First-principles data

With r2SCAN, we obtain for Ba₂Rh₂Ge in C2/c a CIELAB lightness L* of 75, a CIE a* of 1, a color parameter b* of 2 and a chroma C* of 2.

Calculations on Hf₂PdPt₃ in P4mm with r2SCAN yield a CIELAB lightness L* of 68, a CIE a* of 3, a color parameter b* of -1 and a chroma C* of 3.

Calculations on MgZn₃Ga in P2₁/m with r2SCAN yield a CIELAB lightness L* of 90, a CIE a* of -1, a color parameter b* of -3 and a chroma C* of 3.

With r2SCAN, we obtain for Sr₂PdGa₄Ge₃ in P-4m2 a CIELAB lightness L* of 81, a CIE a* of 1, a color parameter b* of 3 and a chroma C* of 3.

With r2SCAN, we obtain for ordered Sr₀.₅Ca₀.₅Y in P4mm a CIELAB lightness L* of 81, a CIE a* of 1, a color parameter b* of 4 and a chroma C* of 4.

Calculations on LaMnFeC₂ in I-4m2 with r2SCAN yield a CIELAB lightness L* of 75, a CIE a* of 3, a color parameter b* of 7 and a chroma C* of 8.

With r2SCAN, we obtain for TiVH₄ in P4/mmm a CIELAB lightness L* of 77, a CIE a* of -1, a color parameter b* of 6 and a chroma C* of 6.

Calculations on MgRhGa in I4mm with r2SCAN yield a CIELAB lightness L* of 72, a CIE a* of 3, a color parameter b* of -1 and a chroma C* of 3.

Calculations on Ti₄GaSi₇ in I-4m2 with r2SCAN yield a CIELAB lightness L* of 78, a CIE a* of 0.00, a color parameter b* of 2 and a chroma C* of 2.

With r2SCAN, we obtain for LaPt₂Ga in P6₃/mmc a CIELAB lightness L* of 72, a CIE a* of 5, a color parameter b* of 0.00 and a chroma C* of 5.

With r2SCAN, we obtain for Ho4Ni13C4 in Cmmm a CIELAB lightness L* of 77, a CIE a* of 2, a color parameter b* of 3 and a chroma C* of 4.

With r²SCAN+U+rVV10, we obtain for CuPtCl₅ in C2/c a CIELAB lightness L* of 59, a CIE a* of -3, a color parameter b* of 5 and a chroma C* of 6.

With r²SCAN+U, we obtain for Ba₂BiMnO₆ in Fm-3m a CIELAB lightness L* of 60, a CIE a* of -4, a color parameter b* of 17 and a chroma C* of 17.

Calculations on Ca₃Pd₈Ga in R3m with r2SCAN yield a CIELAB lightness L* of 80, a CIE a* of 1, a color parameter b* of 2 and a chroma C* of 2.

Calculations on ZrNb₂Ir in F-43m with r2SCAN yield a CIELAB lightness L* of 84, a CIE a* of 0.00, a color parameter b* of 0.00 and a chroma C* of 0.00.

With r2SCAN, we obtain for delta-Pu in Fm-3m a CIELAB lightness L* of 86, a CIE a* of 3, a color parameter b* of 0.00 and a chroma C* of 3.